Simulation summary

Crystal	Symmetry	Theory	Result
rock-salt ScN	Fm-3m	WC	cell volume V 89.42 Å³; number of formula units Z 4; volume per atom 11.18 Å³
LaTa$_2$Ru$_3$	P4/mmm, tetragonal	DFT-PBEsol	unit-cell volume 104.9 Å³; number of atoms in the cell 6; volume per atom 17.48 Å³
SnPbGe$_2$	Pmn2$_1$, orthorhombic	SevenNet-l3i5 (machine-learned potential)	volume of the unit cell (8 atoms) 249.7 Å³
chalcopyrite CuAlS$_2$	-	AM05	conventional cell volume (16 atoms) 290.6 Å³
NiFe$_2$O$_4$	Cmc2$_1$, orthorhombic	r2SCAN+U	volume of the unit cell (56 atoms) 588.6 Å³
LiIn2SbS2	I-4m2	DFT-PBEsol	unit cell volume 310.8 Å³; number of formula units Z 2
Mg$_3$Zn$_2$Se$_5$	R$\bar{3}$m, rhombohedral	DFT-r2SCAN	unit cell volume (hexagonal axes) 594.8 Å³; number of atoms in the cell 30; volume per atom 19.82 Å³
K$_2$PdPb$_4$	I4/mcm, tetragonal	r2SCAN+rVV10	volume of the conventional unit cell (28 atoms) 1016 Å³
SrCaTi$_2$O$_6$	P4/mmm, tetragonal	DFT-PBEsol	unit-cell volume 115.6 Å³; number of formula units Z 1
Ga₂TiHf	P4/mmm	optB88-vdW	volume of the conventional unit cell (4 atoms) 68.66 Å³
YLu$_3$S$_8$	P1, triclinic	PET-OMat-S (machine-learned potential)	unit cell volume (Z = 1) 264.7 Å³
Mn$_6$Au$_2$Sn	Fmmm, orthorhombic	DFT-r2SCAN	cell volume (Z = 4) 578.2 Å³
SnGeSi$_4$	P3m1, trigonal	DFT-r2SCAN	unit cell volume (Z = 2) 273.4 Å³
α-CuGaO$_2$	-	PBEsol+U	unit cell volume (hexagonal axes, Z = 3) 132.6 Å³
MgHg$_2$ZnSe$_4$	R3m, rhombohedral	DFT (LDA)	cell volume V (hexagonal axes) 622.4 Å³; number of formula units Z 3; volume per atom 25.93 Å³
CuHg$_2$ScSe$_4$	I$\bar{4}$, tetragonal	DFT-HSE06	cell volume 430.5 Å³; number of formula units Z 2